Calculations on orthorhombic hafnium niobium carbide HfNbC in Pmn21 with r2SCAN yield a conventional cell volume of 91.18 Å³ and a number of atoms in the cell of 6.

With PET-OMat-S (machine-learned potential), we obtain for trigonal Al3NPAs in P3m1 a cell volume V (6 atoms) of 107.7 Å³ and a volume per atom of 17.96 Å³.

Calculations on rhombohedral Ge3Sn4C3 in R3m with r2SCAN yield a cell volume (hexagonal axes, 30 atoms) of 578.1 Å³.

Calculations on tetragonal manganese palladium arsenide Mn3PdAs in P-4m2 with HSE06 yield a conventional cell volume of 106.9 Å³, a number of formula units Z of 1 and a volume per atom of 21.37 Å³.